Calculated properties

When B12 C2 Ti1 (R-3m, No. 166) is calculated with DFT (PBEsol), the unit cell volume (hexagonal axes) is 342.1 Å³ and the number of formula units Z is 3.
We ran DFT (r2SCAN) on In1 O1 Se2 Y1 (P4/nmm, No. 129) and found that its unit cell volume (10 atoms) is 212.3 Å³.
When GaInPSb (R3m) is calculated with DFT (PBEsol), the unit cell volume (hexagonal axes) is 322.7 Å³, the number of atoms in the cell is 12 and the volume per atom is 26.89 Å³.
We ran DFT (r2SCAN) on Au1 Ca2 Zn3 (Cm, No. 8) and found that its unit cell volume is 250.2 Å³ and its number of formula units Z is 2.
We ran r2SCAN+rVV10 on Cu1 O1 Rb1 (I4/mmm, No. 139) and found that its unit cell volume is 509.5 Å³, its number of atoms in the cell is 24 and its volume per atom is 21.23 Å³.
We ran DFT (r2SCAN) on Ba4 S7 Se1 Si2 (P1, No. 1) and found that its unit cell volume is 388.5 Å³, its number of formula units Z is 1 and its volume per atom is 27.75 Å³.
When Cd4ZnTe5 (R3m) is calculated with HSE06+D3, the unit cell volume (hexagonal axes) is 967.8 Å³, the number of atoms in the cell is 30 and the volume per atom is 32.26 Å³.
When Pt5 Y1 (P6/mmm, No. 191) is calculated with DFT (LDA), the unit cell volume (6 atoms) is 104.1 Å³.
When Fe1 Pd6 Ru1 (P4/mmm, No. 123) is calculated with DFT (PBEsol) (remark: doubtful), the unit cell volume (8 atoms) is 113.5 Å³.
We ran r2SCAN+rVV10 on Hf2 Pb3 S7 (Cmc21, No. 36) and found that its unit cell volume (Z = 4) is 1172 Å³.
When lithium hexafluoroniobate (R-3, No. 148) is calculated with DFT (r2SCAN), the unit cell volume (hexagonal axes, Z = 3) is 319.2 Å³.
When rock salt germanium carbide (Fm-3m, No. 225) is calculated with GFN1-xTB (tight binding), the unit cell volume (8 atoms) is 85.11 Å³.